Computed values

r2SCAN gives Ca₃Hf₂O₇ (Cmc2₁) a bulk modulus of 150 GPa.
HSE06 predicts that Hf vacancy in HfOS (P213) has a transition level above valence band (0/-3) of 1.74 eV, a transition level below conduction band (0/-3) of 2.27 eV, a transition level above valence band (-3/-4) of 1.75 eV and a transition level below conduction band (-3/-4) of 2.26 eV.
PET-OMat-S (machine-learned potential) predicts that the (101̄0) UPdIn surface (P6̄2m) (12.4 Å film) has a surface energy of 1.16 J/m².
r2SCAN predicts that NaAg₂IrCl₆ (R3̄) has an energy above hull of 22 meV/atom, a cohesive energy of 3.12 eV/atom, a density of 4.65 g/cm³ and a formation energy with spin-orbit coupling of -0.948 eV/atom.